First-principles data

Crystal	Space group	System	Functional	Result
MgZr3O	Pm-3m	B substituting for O, 1 in 8	PBEsol	substitution energy 4.31 eV
rhombohedral K<sub>4</sub>Pu<sub>3</sub>TiSe<sub>8</sub>	#166	-	r2SCAN+rVV10	magnetisation 0.41 T
P-4m2 AlGaAs2(112) [zincblende (110)] on R3c BiFeO3(11-20)	-	-	r2SCAN+rVV10	work of separation 1.70 J/m²; shortest distance across 1.75 Å; interface dipole 0.24 eV
monoclinic strontium aluminosilicate	#15	mobile electrons	r2SCAN+SOC	Seebeck coefficient at 900 K (doping 1e+18 per cm³) -540 μV/K; Seebeck coefficient at 900 K (doping 1e+19 per cm³) -343 μV/K; Seebeck coefficient at 900 K (doping 1e+20 per cm³) -160 μV/K